With HSE06, we obtain for GaAlTe₃ (No. 9) an electronic permittivity of 8.18, a refractive index of 2.86, a birefringence of 0.099, a reflectance below the gap of 0.232 and an electronic polarisability of 26.5 Å³ per formula unit. With r²SCAN, we obtain for PdP₂O₆ (No. 53) an electronic permittivity of 3.03, an ionic permittivity of 1.74, a refractive index of 1.74, a birefringence of 0.240, a reflectance below the gap of 0.073 and an electronic polarisability of 11.8 Å³ per formula unit. With r²SCAN shifted to the HSE06 gap, we obtain for Tb₃CoGaS₇ (No. 173) an electronic permittivity of 6.43, a direct absorption at 589 nm of 0.43 per μm and an efficiency of an ideal solar cell 0.5 μm thick by direct absorption of 19.3 %. Calculations on ZnMnGa₄Se₈ (No. 5) with HSE06 yield an electronic permittivity of 6.40, a refractive index of 2.53, a birefringence of 0.032, a reflectance below the gap of 0.188 and an electronic polarisability of 51.9 Å³ per formula unit. Calculations on CaLa₂Se₄ (No. 122) with HSE06 yield an electronic permittivity of 7.38, a refractive index of 2.72, a birefringence of 0.018, a reflectance below the gap of 0.213 and an electronic polarisability of 29.7 Å³ per formula unit. Calculations on La₃OsO₇ (No. 63) with r²SCAN and HSE06 yield an electronic permittivity of 4.88, an ionic permittivity of 31.1, a refractive index of 2.21, a birefringence of 0.105, a reflectance below the gap of 0.142 and an electronic polarisability of 21.6 Å³ per formula unit. With HSE06, we obtain for Pb₃Zr₂TiO₉ (No. 8) an electronic permittivity of 5.29, a refractive index of 2.30, a birefringence of 0.093, a reflectance below the gap of 0.155 and an electronic polarisability of 29.8 Å³ per formula unit. Calculations on PdF₂ (palladium(II) fluoride) (No. 14) with r²SCAN and r²SCAN+rVV10 yield an electronic permittivity of 5.10, an ionic permittivity of 0.90, a refractive index of 2.26, a birefringence of 0.574, a reflectance below the gap of 0.149 and an electronic polarisability of 5.55 Å³ per formula unit. With r²SCAN+rVV10 and PBEsol, we obtain for RbGdTe4 (P4/nbm) an electronic permittivity of 11.4, an ionic permittivity of 2.85, a refractive index of 3.38, a birefringence of 1.587, a reflectance below the gap of 0.295 and an electronic polarisability of 39.3 Å³ per formula unit. Calculations on Ca2YNbO6 (P21/c) with HSE06 yield an electronic permittivity of 4.02, a refractive index of 2.00, a birefringence of 0.025, a reflectance below the gap of 0.112 and an electronic polarisability of 15.6 Å³ per formula unit. Calculations on SiTe₂ (silicon ditelluride) (No. 72) with r²SCAN and r²SCAN+rVV10 yield an electronic permittivity of 7.57, an ionic permittivity of 1.32, a refractive index of 2.75, a birefringence of 0.690, a reflectance below the gap of 0.218 and an electronic polarisability of 17.0 Å³ per formula unit. Calculations on DyAgSe2 (P212121) with r²SCANh yield an electronic permittivity of 7.23, a lowest optical vibration at Γ of 27 cm⁻¹ and a highest vibration at Γ, with the longitudinal shift of 211 cm⁻¹.